formula, space group, theory, result
rubidium silver bismuth chloride, I4/m, HSE06, calculated direct band gap 3.96 eV; calculated electronic band gap E_g with SOC included 2.51 eV; calculated lowest direct energy gap with spin–orbit effects 2.85 eV
As2Te2O9, Cc, HSE06, calculated direct band gap 4.59 eV; calculated electronic band gap E_g with SOC included 4.37 eV; calculated lowest direct energy gap with spin–orbit effects 4.50 eV
Ag2PtF6, P-31m, HSE06, calculated direct band gap 3.52 eV
ThTeSe, P-62m, HSE06, calculated direct band gap 0.28 eV; calculated electronic band gap E_g with SOC included 0.00 eV